Simulation summary

* MgSc₂Pd₃ in P4/mmm, tetragonal, uniaxial strain ε = +1.2% along [110]: r2SCAN E(ε) − E(0) 1.095 meV per atom, uniaxial stress (tension positive) 1.578 GPa
* ScCm₂TaO₇ in Imma, orthorhombic: r2SCAN energy above the convex hull 11 meV per atom, cohesive energy per atom 7.13 eV atom⁻¹, density ρ 9.45 g/cm^3, total magnetization 0.00 μB per formula unit, formation energy E_f calculated with spin–orbit coupling (SOC) -3.525 eV atom⁻¹
* K₂Mg(SO₄)₂·2H₂O in P-1, triclinic: r2SCAN E_form -1.8 eV atom⁻¹
* CuAu-ordered Ga₀.₅Al₀.₅As, interstitial Al: r²SCAN with HSE06 band edges (remark: further charges may be stable) ε(+/0) − E_v 1.83 eV, E_c − ε(+/0) 0.02 eV